Simulation summary

With r2SCAN, we obtain for HfTi3P4 (space group P3m1, No. 156) a conventional cell volume of 129.0 Å³, a number of formula units Z of 1 and a volume per atom of 16.12 Å³.
Calculations on CoNiPBr (space group P3m1, No. 156) with PET-OMat-S (machine-learned potential) yield a unit cell volume of 73.35 Å³ and a number of formula units Z of 1.
Calculations on NbCo3NiAg (space group R3m, No. 160) with PBEsol yield a volume of the conventional unit cell (hexagonal axes, 18 atoms) of 219.9 Å³ and a volume per atom of 12.21 Å³.
Calculations on LiSmMo2O8 (space group P1, No. 1) with HSE06 yield a unit-cell volume (12 atoms) of 155.0 Å³.
Calculations on Nb4Fe5Si3 (space group R-3m, No. 166) with r2SCAN yield a unit-cell volume (hexagonal axes) of 962.6 Å³ and a number of formula units Z of 6.
With r2SCAN+D3(BJ), we obtain for PdSe2 (space group C2/c, No. 15) a volume of the unit cell of 244.1 Å³ and a number of formula units Z of 4.
Calculations on In2AlAs3 (space group Cc, No. 9) with MACE-MPA-0 (machine-learned potential) yield a cell volume of 656.5 Å³, a number of formula units Z of 4 and a volume per atom of 27.36 Å³.
With r2SCAN, we obtain for YRu2Sb2 (space group I4/mmm, No. 139) a unit-cell volume of 209.7 Å³, a number of atoms in the cell of 10 and a volume per atom of 20.97 Å³.
With PBEsol, we obtain for B2Al3AsSb4 (space group Cm) a volume of the unit cell of 464.2 Å³ and a number of atoms in the cell of 20.
With PET-OMat-S (machine-learned potential), we obtain for Nb3W3Co6Cu (space group Cm) a cell volume V of 347.8 Å³ and a number of atoms in the cell of 26.
With PET-OMat-S (machine-learned potential), we obtain for FeCo3Pt (space group P21/m, No. 11) a unit cell volume (10 atoms) of 121.5 Å³.
With r2SCAN, we obtain for Ga3Al2P4Sb (space group R3m, No. 160) a volume of the unit cell (hexagonal axes) of 658.3 Å³ and a number of formula units Z of 3.
Calculations on NaTl2YF6 (space group Fm-3m, No. 225) with r2SCAN yield a volume of the conventional unit cell of 682.8 Å³, a number of atoms in the cell of 40 and a volume per atom of 17.07 Å³.
Calculations on Ti2Al (space group P63/mmc, No. 194) with PBEsol yield a cell volume V (6 atoms) of 96.56 Å³ and a volume per atom of 16.09 Å³.
With LDA, we obtain for GeSiO4 (space group Pmn21, No. 31) a conventional cell volume of 101.4 Å³ and a number of formula units Z of 2.
Calculations on VMn2Pd3 (space group Amm2, No. 38) with r2SCAN yield a unit-cell volume of 177.1 Å³, a number of formula units Z of 2 and a volume per atom of 14.76 Å³.